Computed values

| crystal | space group | theory | result |
|---|---|---|---|
| Fr2TcF6 | Fm-3m | HSE06 | computed least direct gap 5.82 eV |
| Ce2VCdAs2O2 | P-4m2 | r2SCAN | field gradient Vzz (V) 1.05 ×10²¹ V/m²; quadrupole coupling size (V) 1.32 MHz; highest NQR line (V) 0.283 MHz; field gradient Vzz (Cd) 3.90 ×10²¹ V/m²; field gradient's asymmetry (Cd) 0.00 |